At the HSE06 + SOC level, mobile holes (h⁺) in tetragonal germanium disulfide (GeS₂) (I4̄2d, tetragonal) shows a thermoelectric power at 600 K and a carrier density of 1e+18 cm⁻³ of 744 μV/K, a thermoelectric power at 600 K and a carrier density of 1e+19 cm⁻³ of 547 μV/K, a thermoelectric power at 600 K and a carrier density of 1e+20 cm⁻³ of 357 μV/K and a thermoelectric power at 600 K and a carrier density of 1e+21 cm⁻³ of 190 μV/K. According to HSE06 + SOC, mobile holes (h⁺) in rhombohedral Ca6 O17 P4 Sr1 (R3̄m, rhombohedral) (remark: The holes are so heavy that they may hop rather than move in bands, which the calculation assumes) has a thermoelectric power at 600 K and a carrier density of 1e+18 cm⁻³ of 815 μV/K, a thermoelectric power at 600 K and a carrier density of 1e+19 cm⁻³ of 617 μV/K, a thermoelectric power at 600 K and a carrier density of 1e+20 cm⁻³ of 418 μV/K and a thermoelectric power at 600 K and a carrier density of 1e+21 cm⁻³ of 213 μV/K. According to r²SCAN + SOC, mobile holes (h⁺) in orthorhombic Ni1 Si1 Te1 (Pca2₁, orthorhombic) (remark: The undoped crystal's own electrons and holes change the coefficient by 10 μV/K or more up to 10²¹ per cm³ at 300 K, up to 10²¹ at 600 K and up to 10²¹ at 900 K, and the second set's often at heavier doping and lower temperature too. Those values hang on the overlap, and on giving electrons and holes the same relaxation time. r2SCAN can close a real gap. HSE06 gives these bands no gap) has a thermoelectric power at 600 K and a carrier density of 1e+18 cm⁻³ of 65 μV/K, a thermoelectric power at 600 K and a carrier density of 1e+19 cm⁻³ of 66 μV/K, a thermoelectric power at 600 K and a carrier density of 1e+20 cm⁻³ of 70 μV/K and a thermoelectric power at 600 K and a carrier density of 1e+21 cm⁻³ of 75 μV/K. According to r²SCAN + SOC, conduction electrons in orthorhombic Ag1 Hf1 In1 S4 (Imma, orthorhombic) (remark: The undoped crystal's own electrons and holes change the coefficient by 10 μV/K or more up to 10¹⁸ per cm³ at 900 K, and the second set's often at heavier doping and lower temperature too. Those values hang on the gap, and on giving electrons and holes the same relaxation time. r2SCAN usually makes a gap too narrow. HSE06 gives these bands a gap of 1.55 eV) has a thermoelectric power at 600 K and a carrier density of 1e+18 cm⁻³ of -470 μV/K, a thermoelectric power at 600 K and a carrier density of 1e+19 cm⁻³ of -277 μV/K, a thermoelectric power at 600 K and a carrier density of 1e+20 cm⁻³ of -120 μV/K and a thermoelectric power at 600 K and a carrier density of 1e+21 cm⁻³ of -75 μV/K. According to r²SCAN + SOC, conduction electrons in orthorhombic calcium thiogallate (CaGa₂S₄) (Cccm, orthorhombic) has a thermoelectric power at 600 K and a carrier density of 1e+18 cm⁻³ of -599 μV/K, a thermoelectric power at 600 K and a carrier density of 1e+19 cm⁻³ of -403 μV/K, a thermoelectric power at 600 K and a carrier density of 1e+20 cm⁻³ of -219 μV/K and a thermoelectric power at 600 K and a carrier density of 1e+21 cm⁻³ of -66 μV/K. According to r²SCAN + SOC, mobile holes (h⁺) in tetragonal H4 K2 Pt1 (P4₂/mnm, tetragonal) (remark: The holes are so heavy that they may hop rather than move in bands, which the calculation assumes) has a thermoelectric power at 600 K and a carrier density of 1e+18 cm⁻³ of 856 μV/K, a thermoelectric power at 600 K and a carrier density of 1e+19 cm⁻³ of 658 μV/K, a thermoelectric power at 600 K and a carrier density of 1e+20 cm⁻³ of 459 μV/K and a thermoelectric power at 600 K and a carrier density of 1e+21 cm⁻³ of 257 μV/K. According to r²SCAN + SOC, mobile holes (h⁺) in hexagonal Au1 Ge1 La1 (P6₃mc, hexagonal) (remark: The undoped crystal's own electrons and holes change the coefficient by 10 μV/K or more up to 10²⁰ per cm³ at 300 K, up to 10²⁰ at 600 K and up to 10²¹ at 900 K, and the second set's often at heavier doping and lower temperature too. Those values, of which some even have their sign reversed, hang on the overlap, and on giving electrons and holes the same relaxation time. r2SCAN can close a real gap) has a thermoelectric power at 600 K and a carrier density of 1e+21 cm⁻³ of 20 μV/K. According to HSE06 + SOC, conduction electrons in trigonal Ba3 Ge6 N2 O12 (P3̄, trigonal) has a thermoelectric power at 600 K and a carrier density of 1e+18 cm⁻³ of -468 μV/K, a thermoelectric power at 600 K and a carrier density of 1e+19 cm⁻³ of -274 μV/K and a thermoelectric power at 600 K and a carrier density of 1e+20 cm⁻³ of -106 μV/K.